Calculated properties

bilayer with WTeSe on top of GaS by r2SCAN+rVV10 → interlayer binding energy 14.9 meV/Å^2, van der Waals gap 3.52 Å, interlayer dipole step 0.0439 eV
bilayer with MgAl2Se4 on top of W0.25Mo0.75Te2 by r2SCAN+rVV10 → interlayer binding energy 14.0 meV/Å^2, van der Waals gap 3.80 Å, interlayer dipole step -0.0670 eV
HfS3 on Bi2Te2S by r2SCAN+rVV10 → interlayer binding energy 15.35 meV/Å^2, van der Waals gap 3.537 Å, interlayer dipole step -0.037 eV
bilayer with ZrS2 on top of MoSSe by r2SCAN+rVV10 → interlayer binding energy 15.7 meV/Å^2, van der Waals gap 3.43 Å, interlayer dipole step 0.0973 eV
bilayer with MoSSe on top of WSe2 by r2SCAN+rVV10 → interlayer binding energy 17.6 meV/Å^2, van der Waals gap 3.55 Å, interlayer dipole step 0.0189 eV
bilayer with Cu2WS4 on top of GaS by r2SCAN+rVV10 → interlayer binding energy 12.12 meV/Å^2, van der Waals gap 3.313 Å, interlayer dipole step 0.067 eV
bilayer with WSTe on top of GeSe by r2SCAN+rVV10 → interlayer binding energy 20.27 meV/Å^2, van der Waals gap 3.555 Å, interlayer dipole step -0.142 eV
bilayer with MgI2 on top of ZrS3 by r2SCAN+rVV10 → interlayer binding energy 12.1 meV/Å^2, van der Waals gap 3.65 Å, interlayer dipole step -0.0338 eV
SnO on PtTeS by r2SCAN+rVV10 → interlayer binding energy 14.9 meV/Å^2, van der Waals gap 3.37 Å, interlayer dipole step -0.658 eV
Mo0.5W0.5Te2 on HfSe2 by r2SCAN+rVV10 → interlayer binding energy 15.5 meV/Å^2, van der Waals gap 3.67 Å, interlayer dipole step -0.131 eV
bilayer with MoSeS on top of PtSeTe by r2SCAN+rVV10 → interlayer binding energy 16.3 meV/Å^2, van der Waals gap 3.54 Å, interlayer dipole step 0.196 eV
bilayer with TiNBr on top of W0.75Mo0.25Te2 by r2SCAN+rVV10 (remark: unreliable, as it has next to no gap) → interlayer binding energy 14.48 meV/Å^2, van der Waals gap 3.638 Å, interlayer dipole step 0.792 eV